Simulation summary

At the r2SCAN level, Cm₂SeS (#166) shows a theoretical SOC-corrected band gap of 0.00 eV.
At the r²SCAN+rVV10 level, cubic zinc sulfide (110)/sodium yttrium sulfide (101̄4) shows a work of interfacial separation of 0.74 J/m², a shortest interfacial contact distance of 2.44 Å and an interface dipole of 1.50 eV.
At the PBEsol level, ZnAl4As4S (R3m) (-3.6% biaxial strain in the (0001) plane) shows a hole eff. mass (directional harmonic avg.) of 0.307 m0, a strain energy Es of 29.54 meV/atom and an avg. in-plane stress (+ = tension) of -6.203 GPa.
According to r²SCAN+rVV10, LiCeEuSe3 (Cmcm) has an on-site magnetic moment m_Ce of 1.03 μB and an on-site magnetic moment m_Eu of 6.85 μB.
At the r2SCAN level, TcCeBaN₄ (#11) shows an energy offset ΔE to the next same-spin valence band of 1.97 eV.
According to r2SCAN, Pd₉HfMg₂ (#123) has a bare Drude plasma energy of 4.54 eV, an unscreened plasma energy (minimum over polarisation directions) of 3.89 eV, a percentage of solar radiation absorbed by an opaque slab of 40 %, a daylight transmittance of a 10 nm film of 13 %, a hyperbolic window width of 0.00 eV and an absorptive part ε2 of the interband dielectric function averaged from 800 to 2500 nm of 24.
According to r²SCAN+U, FeAl₂O₄ (iron(II) aluminate) (#141) has an elastic tensor component C11 of 347 GPa, an elastic tensor component C12 of 96.3 GPa, an elastic tensor component C13 of 166 GPa, an elastic tensor component C33 of 303 GPa, an elastic tensor component C44 of 122 GPa and an elastic tensor component C66 of 40.4 GPa.
According to PET-OMAD-S (machine-learned potential), ordered Ga₀.₂₅Al₀.₇₅Sb₀.₂₅As₀.₇₅ (#160) (uniaxial [11̄00] strain of -3.6%) has a lowest ω_opt(Γ) (< 0 if imaginary) of 42.25 cm^-1.
According to r²SCAN+D4, ScGeH₃CO₃ (#148) has a theoretical bandgap of 4.35 eV.
According to r²SCAN+rVV10 shifted to the HSE06 gap, InAg₄Y₃S₈ (#166) has an ordinary refractive index at 589 nm of 3.01 and a refractive index nc at 589 nm of 2.85.
According to r2SCAN, Ru₂NdP₂ (#139) has a N(EF) of 0.38 per eV per atom.
At the r²SCAN + spin-orbit coupling level, holes in Sr2Zr3O8 (C2/m) shows a Seebeck coefficient S at T = 600 K and doping concentration 1e+18 cm⁻³ of 786 μV K⁻¹, a Seebeck coefficient S at T = 600 K and doping concentration 1e+19 cm⁻³ of 587 μV K⁻¹, a Seebeck coefficient S at T = 600 K and doping concentration 1e+20 cm⁻³ of 390 μV K⁻¹ and a Seebeck coefficient S at T = 600 K and doping concentration 1e+21 cm⁻³ of 201 μV K⁻¹.
At the Boltzmann equation in PET-OMat, on a structure that the potential relaxed and DFT didn't level, CoMn4O5 (P41) (temperature: 300) shows an orientationally averaged κph at T = 300 K from the BTE with MLIP force constants of 10.43 W/mK, a maximum directional lattice thermal conductivity κ_lat at T = 300 K (BTE with MLIP force constants) of 11.29 W/mK, a MLIP-BTE phonon thermal conductivity at 300 K, minimised over all directions of 10.00 W/mK, a κph anisotropy ratio (max/min, 300 K, MLFF + BTE) of 1.13, a κL,avg (300 K, isotopically pure, BTE, MLIP) of 10.43 W/mK and an average phonon linewidth-to-frequency ratio at 300 K from the Boltzmann transport equation with a machine-learned interatomic potential of 3.88 %.
At the r2SCAN level, NiAuSn (Pnma) shows a hyperbolic window width of 0.00 eV and an absorptive part ε2 of the interband dielectric function averaged from 800 to 2500 nm of 35.
At the PBEsol level, Ru₃₂Mg₃₁SbP₃₂ (#8) shows a net spin moment of 0.00 μB per atom.
According to r2SCAN, the 119Sn Mössbauer spectrum of SrSnSi (C2/m) has an isomer shift at Sn nuclei (CaSnO₃ or SnO₂ standard) of 2.03 mm/s, a quadrupolar splitting for Sn of 1.26 mm/s, an electric field gradient Vzz at Sn of -15.2 ×10²¹ V/m² and an EFG asymmetry (Sn) of 0.08.
At the HSE06 level, Mg substituting for Sb (Mg(Sb)) in orthorhombic antimony triselenide (Wyckoff 4c, x = 0.03, y = 0.25, z = 0.17) shows a (+/-) CTL above the VBM of 0.42 eV and a (+/-) CTL below the CBM of 1.03 eV.
According to HSE06, ordered K₀.₅Li₀.₅ScTe₂ (#166) has a theoretical minimum direct band gap of 2.15 eV and a theoretical SOC-corrected band gap of 1.05 eV.
At the r²SCAN, from the elastic constants level, WB₆O₁₂ (#148) shows a longitudinal sound velocity vl (polycrystalline average) of 4.80 km s⁻¹, a polycrystalline shear wave velocity vs of 2.71 km s⁻¹ and a Debye temperature θD calculated from elastic constants of 390 K.
According to r²SCAN + spin-orbit coupling, CB electrons in NbCl₄ (niobium tetrachloride) (#12) (remark: The undoped crystal's own electrons and holes change the coefficient by 10 μV/K or more up to 10¹⁸ per cm³ at 900 K, and the second set's often at heavier doping and lower temperature too. Those values hang on the gap, and on giving electrons and holes the same relaxation time. r2SCAN usually makes a gap too narrow. HSE06 gives these bands a gap of 2.02 eV) has a Seebeck coefficient S at T = 300 K and doping concentration 1e+18 cm⁻³ of -630 μV K⁻¹, a Seebeck coefficient S at T = 300 K and doping concentration 1e+19 cm⁻³ of -432 μV K⁻¹, a Seebeck coefficient S at T = 300 K and doping concentration 1e+20 cm⁻³ of -240 μV K⁻¹ and a Seebeck coefficient S at T = 300 K and doping concentration 1e+21 cm⁻³ of -85 μV K⁻¹.
At the r2SCAN level, Al₂LuYO₆ (#164) (+2% [11̄00] uniaxial strain, lateral dimensions fixed) shows a theoretical bandgap of 4.12 eV.
According to PET-OMat-S (machine-learned potential), In₅Mg₃Ni₄ (#215) has an average volume per atom of 19.6 Å3/atom.
At the HSE06 level, Cd4SSeTe2 (Pmm2) shows an average volume per atom of 24.8 Å3/atom.
According to r²SCAN+rVV10, Ta2NiTe7 (C2/m) has an average volume per atom of 26.9 Å3/atom.